First-principles data

formula; space group; case; theory; remark; DOS within ~0.2 eV of E_F [states/eV per atom]
monoclinic Mg2B3; C2/m; on the lattice of Mg2C3; BLYP; doubtful: a control may not isolate what it is meant to, or may not be quite as described; 0.241